{"compound": "W₂Co₅Rh", "space_group": "Amm2", "method": "DFT (r2SCAN)", "bulk modulus K [GPa]": 252}
{"compound": "Cu2GeSe2S", "space_group": "Cmc21", "method": "DFT (r2SCAN)", "bulk modulus K [GPa]": 71}
{"compound": "Mo₂RuB₂", "space_group": "P4/mbm", "method": "DFT (r2SCAN)", "bulk modulus K [GPa]": 316}
{"compound": "HfTa4", "space_group": "C2/m", "method": "DFT (PBEsol)", "bulk modulus K [GPa]": 179}
{"compound": "NbNi₁₂Zn₃", "space_group": "P4/mmm", "method": "DFT (r2SCAN)", "bulk modulus K [GPa]": 202}
{"compound": "Mo₆Ni₆C", "space_group": "Fd-3m", "method": "DFT (r2SCAN)", "bulk modulus K [GPa]": 282}
{"compound": "Sr₄In₆O₁₂S", "space_group": "I-43m", "method": "SevenNet-l3i5 (machine-learned potential)", "bulk modulus K [GPa]": 55}
{"compound": "Ag₂ZrTeO₆", "space_group": "R-3", "method": "DFT (r2SCAN)", "bulk modulus K [GPa]": 177}
{"compound": "Y₂MgRu₃", "space_group": "P6₃/mmc", "method": "DFT (r2SCAN)", "bulk modulus K [GPa]": 123}
{"compound": "CaIn₂Bi", "space_group": "P4/mmm", "method": "PET-MAD-S 1.6 (machine-learned potential)", "bulk modulus K [GPa]": 38}
{"compound": "Ba3SnRuO7", "space_group": "Cmcm", "method": "DFT (r2SCAN)", "bulk modulus K [GPa]": 123}
{"compound": "pyrite FeS₂", "space_group": "Pa-3", "experiment": "bulk modulus 139.5 GPa (pyrite, 298 K)", "method": "r2SCAN+rVV10", "bulk modulus K [GPa]": 162}
{"compound": "Pd₃Hg₇", "space_group": "Im-3m", "method": "DFT (r2SCAN)", "bulk modulus K [GPa]": 68}
{"compound": "Ir₂MnSn", "space_group": "Cmmm", "method": "DFT (r2SCAN)", "bulk modulus K [GPa]": 211}
{"compound": "TiV₂Cr", "space_group": "Immm", "method": "DFT (PBEsol)", "bulk modulus K [GPa]": 185}
{"compound": "PbSeO3", "space_group": "P21/m", "method": "r2SCAN+rVV10", "bulk modulus K [GPa]": 56}